Computed values

PtIn₃ [Pnma] was studied in r2SCAN meta-GGA, where its resistivity times mean free path along worst axis equals 23.4 ×10⁻¹⁶ Ω m².

Within r2SCAN meta-GGA, AgPdTe [P4/nmm] is found to have a resistivity times mean free path along worst axis of 15.6 ×10⁻¹⁶ Ω m².

Within r2SCAN meta-GGA, La3Cu2Zn2Si4 [Immm] is found to have a resistivity times mean free path along worst axis of 36.2 ×10⁻¹⁶ Ω m² and a spin polarisation of current of 15 %.

Within r2SCAN+rVV10, Y6Sb3As2Se [C2/m] is found to have a resistivity times mean free path along worst axis of 43.7 ×10⁻¹⁶ Ω m².

Within r2SCAN meta-GGA, Sc₆TaO₁₂ [R-3] is found to have a resistivity times mean free path along worst axis of 67.6 ×10⁻¹⁶ Ω m² and a spin polarisation of current of -97 %.

Within r2SCAN meta-GGA, Ba₂Pt₄AuAs₃ [P-4m2] is found to have a resistivity times mean free path along worst axis of 39.7 ×10⁻¹⁶ Ω m².

Within r2SCAN meta-GGA, La₅Au₃ [P6₃/mcm] is found to have a resistivity times mean free path along worst axis of 31.6 ×10⁻¹⁶ Ω m².

Hf2ZrBi [P21/m] was studied in r2SCAN meta-GGA, where its resistivity times mean free path along worst axis equals 33.5 ×10⁻¹⁶ Ω m².